Calculated properties

With PBE+D3(BJ), we obtain for orthorhombic WMoS4 in No. 51 a volume of the unit cell of 208.6 Å³, a number of formula units Z of 2 and a volume per atom of 17.38 Å³.
With DFT-r2SCAN, we obtain for tetragonal Ti2WB2 in No. 127 a volume of the unit cell (10 atoms) of 114.9 Å³.
Calculations on tetragonal SrZnVO4 in No. 107 with PET-OMat-S (machine-learned potential) yield a volume of the unit cell of 182.0 Å³ and a number of formula units Z of 2.
Calculations on rhombohedral B2AsPS6 in No. 146 with r2SCAN+rVV10 yield a volume of the unit cell (hexagonal axes, 30 atoms) of 591.9 Å³.
Calculations on monoclinic LiSi2P3 in No. 9 with r2SCAN+rVV10 yield a volume of the unit cell of 448.8 Å³ and a number of atoms in the cell of 24.
Calculations on zinc-blende ZnS in F-43m with Stillinger-Weber (force field) yield a volume of the unit cell of 158.0 Å³ and a number of atoms in the cell of 8.
With DFT-r2SCAN, we obtain for Hf2Zr4C3P3 in C2/c a volume of the unit cell of 749.3 Å³, a number of atoms in the cell of 48 and a volume per atom of 15.61 Å³.
Calculations on tetragonal RbAtCl4 in No. 140 with r2SCAN+rVV10 yield a volume of the unit cell of 816.0 Å³, a number of atoms in the cell of 24 and a volume per atom of 34.00 Å³.
Calculations on trigonal Zn2In3 in No. 164 with DFT-PBEsol yield a volume of the unit cell (5 atoms) of 112.1 Å³.
With DFT-r2SCAN, we obtain for tetragonal Ta2Si in No. 140 a volume of the unit cell of 192.1 Å³ and a number of formula units Z of 4.
With DFT-r2SCAN, we obtain for rhombohedral BaCaS2 in No. 166 a volume of the unit cell (hexagonal axes, 12 atoms) of 334.3 Å³.
With HSEsol+SOC, we obtain for PbSnZnSe3 in I4mm a volume of the unit cell (12 atoms) of 301.3 Å³ and a volume per atom of 25.11 Å³.